chalcopyrite CaGeN$_{2}$ / r2SCAN (remark: signs depend on the cell's orientation) / electrons' part of the Pockels coefficient (r63): -1.17 pm/V / electrons' part of the Pockels coefficient (r41): -1.25 pm/V
tetragonal Y$_{11}$Ge$_{10}$ (yttrium germanide) (#139) / r2SCAN / net magnetic moment: 0.00 μB per atom
P-3m1 Sb2Te(0001) on Fm-3m CeO2(111) / r2SCAN+rVV10 / shortest distance across: 3.09 Å / interface dipole: -0.06 eV
orthorhombic V$_{5}$Ru$_{6}$Si (vanadium ruthenium silicide) (#65), (010) slab, 19.0 Å film / HSE06 (remark: doubtful: it includes the strain energy of another functional's geometry) / surface energy: 2.71 J/m²
monoclinic In$_{2}$TeS$_{4}$ (#12), carriers: both / HSE06 with spin-orbit coupling where it matters, at 300 K / density-of-states mass of the electrons in HSE06: 0.28 mₑ / density-of-states mass of the holes in HSE06: 2.25 mₑ
hexagonal Ti$_{5}$Sn$_{3}$O (titanium tin oxide) (#193) / SG4 / density of states within about 0.4 eV of the Fermi level: 0.718 states/eV per atom
Ce2NCl2F (Ibam) / HSE06 / calculated band gap: 3.12 eV
orthorhombic MnFe$_{2}$Ge$_{3}$ (manganese iron germanide) (#65), (001) slab / r2SCAN / surface energy: 1.30 J/m²
tetragonal YbSe$_{2}$ (ytterbium selenide) (#129) / r2SCAN / magnetisation: 0.11 T / spin polarisation at Fermi level: -88 %
orthorhombic La$_{3}$Ti$_{2}$O$_{7}$ (lanthanum titanium oxide) (#69) / r2SCAN+U / elastic constant (C44): 55.4 GPa / elastic constant (C55): 10.5 GPa / elastic constant (C66): 54.2 GPa
rhombohedral Cu$_{3}$TaTe$_{3}$Se (#160), (0001) slab, terminated by Ta over 3 Te, from the bulk band edges / r2SCAN+rVV10 / surface ionization energy: 4.09 eV
tetragonal Ba$_{3}$Sc$_{2}$S$_{6}$ (barium scandium sulfide) (#139), at 300 K / r2SCAN+rVV10 / median free path (heat carriers): 6.0 nm / median speed (heat carriers): 2.5 km/s / median lifetime (heat carriers): 1.9 ps
tetragonal ThPd$_{5}$Cu$_{2}$ intermetallic (#139) / r2SCAN / interband ε2 (0.5 eV): 21 / interband ε2 (0.75 eV): 31 / interband ε2 (1 eV): 36 / interband ε2 (1.25 eV): 45 / interband ε2 (1.5 eV): 39 / interband ε2 (2 eV): 26
orthorhombic SrCa$_{2}$MoN$_{4}$ (strontium calcium molybdenum nitride) (#31), at 8 GPa / TPSS / calculated smallest direct gap: 2.800 eV
orthorhombic AgIn$_{8}$Ga$_{2}$ intermetallic (#71) / r2SCAN / permittivity at 633 nm (ε1): -42 / permittivity at 633 nm (ε2): 18
LiRhO2 (Fd-3m), electrons / r2SCAN + SOC / Seebeck coefficient at 900 K (doping 1e+18 per cm³): -797 μV/K / Seebeck coefficient at 900 K (doping 1e+19 per cm³): -599 μV/K / Seebeck coefficient at 900 K (doping 1e+20 per cm³): -401 μV/K / Seebeck coefficient at 900 K (doping 1e+21 per cm³): -208 μV/K
monoclinic CaLa$_{2}$RhO$_{6}$ (calcium lanthanum rhodium oxide) (#14) / r2SCAN / mean spins with what they induce (Rh): 1 μB
BiP (C2/m) / r2SCAN+rVV10 / volume: 27.1 Å³ per atom
hexagonal AlGe$_{3}$MoN$_{5}$ (#186) / r2SCAN / formation energy: -0.38 eV per atom
cubic SrO(100) covered by rhombohedral Ti$_{2}$O$_{3}$(0001) / r2SCAN+rVV10 (remark: this method failed a lab check: work of separation) / work of separation: 1.85 J/m²
trigonal BaGe$_{2}$Te$_{3}$ (#164) / PBEsol / formation energy: -0.56 eV per atom
trigonal VAt$_{2}$ (#164) / r2SCAN+rVV10 / distance to the next valence band of its spin: 0.01 eV
tetragonal Li$_{3}$MgW$_{2}$Pd$_{18}$ intermetallic (#107) / r2SCAN / density of states within about 0.4 eV of the Fermi level: 0.744 states/eV per atom
monoclinic InSbSeS$_{2}$ (#11) / HSE06 / calculated band gap: 1.72 eV